Simulation summary

Pb2Sn2SeTe3 (space group C2/m) was studied in PET-MAD-S 1.6 (machine-learned potential), where its unit cell volume equals 519.9 Å³ and its number of atoms in the cell equals 16.

TiVO4 (space group Cmmm) was studied in SevenNet-0 (machine-learned potential), where its unit cell volume (Z = 2) equals 126.2 Å³ and its volume per atom equals 10.51 Å³.

Within PW91, gallium telluride (space group Pm-3m) is found to have a unit cell volume of 50.32 Å³ and a number of atoms in the cell of 2.

CdMnS2 (space group P3m1) was studied in LDA, where its unit cell volume (Z = 1) equals 88.52 Å³ and its volume per atom equals 22.13 Å³.

Within BEEF-vdW, MgMoO4 (space group P-421m) is found to have a unit cell volume (Z = 2) of 136.9 Å³.

Within r2SCAN, Cd6ZnSeTe6 (space group Cm) is found to have a unit cell volume (Z = 2) of 931.9 Å³.

Within r2SCAN, Rb2TcBr6 (space group Fm-3m) is found to have a unit cell volume of 1184 Å³, a number of atoms in the cell of 36 and a volume per atom of 32.90 Å³.

Y4AuZn2Al (space group R-3m) was studied in r2SCAN, where its unit cell volume (hexagonal axes, Z = 3) equals 551.5 Å³.

Ag2In2SnSb (space group P-4m2) was studied in RPBE, where its unit cell volume (6 atoms) equals 164.5 Å³.

Within LDA, BaBiO3 (space group Pm-3m) is found to have a unit cell volume of 80.08 Å³ and a number of formula units Z of 1.

Within LDA, Ge2SeS (space group Pmc2_1) (remark: doubtful: it relaxed to a cell whose proportions differ from the given one's by over 8%) is found to have a unit cell volume of 163.0 Å³, a number of formula units Z of 2 and a volume per atom of 20.38 Å³.

Within HSE06, Ca3Hf2PbO9 (space group P-3m1) is found to have a unit cell volume (Z = 1) of 208.8 Å³.

CdZnTe2 (space group P-4m2) was studied in PET-OMat-S (machine-learned potential), where its unit cell volume (4 atoms) equals 131.3 Å³.

Au3VSSe3 (space group R3m) was studied in PET-OMat-S+D3(BJ) (machine-learned potential), where its unit cell volume (hexagonal axes) equals 621.5 Å³ and its number of formula units Z equals 3.

Within PBEsol+D3(BJ), NaLiAgP (space group F-43m) is found to have a unit cell volume of 240.8 Å³ and a number of formula units Z of 4.

Ba3Ni2P4 (space group C2/m) was studied in r2SCAN, where its unit cell volume equals 431.1 Å³ and its number of formula units Z equals 2.

Within r2SCAN, CaRh2Bi2 (space group P21/m) is found to have a unit cell volume of 234.9 Å³ and a number of atoms in the cell of 10.

CaLa2Zn (space group P4/mmm) was studied in r2SCAN+SOC, where its unit cell volume (Z = 1) equals 135.9 Å³.

BaZn2PtAu (space group I4mm) was studied in rMS-RPBEl, where its unit cell volume equals 219.7 Å³ and its number of formula units Z equals 2.

Nb2Hf2GeSi (space group P4mm) was studied in MACE-MPA-0 (machine-learned potential), where its unit cell volume equals 108.1 Å³, its number of formula units Z equals 1 and its volume per atom equals 18.01 Å³.

Within r2SCAN+rVV10, In2Te (space group P4/nmm) is found to have a unit cell volume of 175.0 Å³, a number of formula units Z of 2 and a volume per atom of 29.16 Å³.

KMgBi (space group P4/nmm) was studied in PET-MAD-S 1.6 (machine-learned potential), where its unit cell volume equals 200.8 Å³, its number of atoms in the cell equals 6 and its volume per atom equals 33.47 Å³.

Within r2SCAN+D3(BJ), Hg4STe3 (space group P3m1) is found to have a unit cell volume (8 atoms) of 259.9 Å³.

Within r2SCAN, In4SbAs2P (space group P-42m) is found to have a unit cell volume of 235.1 Å³ and a number of formula units Z of 1.